Calculated properties

| Formula | Symmetry | Method | Result |
|---|---|---|---|
| cubic dizirconium carbide | Fd$\bar{3}$m, cubic | r²SCAN | conventional cell volume 838.1 Å³; number of formula units Z 16; volume per atom 17.46 Å³ |
| Y3InN4 | I4/mmm | r²SCAN | conventional cell volume (Z = 2) 227.5 Å³ |
| Sn2GeSi5C4 | Pm | GGA-PBEsol | conventional cell volume 182.0 Å³; number of formula units Z 1 |
| ScGe | Cmcm | PET-OMat-S (machine-learned potential) | conventional cell volume 154.8 Å³; number of formula units Z 4; volume per atom 19.35 Å³ |
| alpha-strontium metatantalate | - | LDA | conventional cell volume (36 atoms) 456.5 Å³; volume per atom 12.68 Å³ |
| Ag$_{3}$Zn | Pm$\bar{3}$m, cubic | TPSS | conventional cell volume (4 atoms) 65.14 Å³; volume per atom 16.28 Å³ |
| Ni$_{4}$PtTi$_{5}$ | P4/mmm, tetragonal | PET-OMat-S (machine-learned potential) | conventional cell volume 139.6 Å³; number of formula units Z 1; volume per atom 13.96 Å³ |
| Fe8Ga | I4/mmm | GGA-PBEsol | conventional cell volume (18 atoms) 199.1 Å³; volume per atom 11.06 Å³ |
| N$_{2}$SiTi$_{3}$ | P6$_{3}$/mmc, hexagonal | r²SCAN | conventional cell volume 135.6 Å³; number of formula units Z 2 |
| PtCu3 | Pm-3m | MACE-MPA-0 (machine-learned potential) | conventional cell volume (4 atoms) 51.92 Å³ |
| Co$_{5}$Ru$_{3}$ | Pmm2, orthorhombic | MACE-MPA-0 (machine-learned potential) | conventional cell volume (8 atoms) 95.52 Å³; volume per atom 11.94 Å³ |
| BeCdHP | P3m1, trigonal | LDA | conventional cell volume 49.66 Å³; number of formula units Z 1 |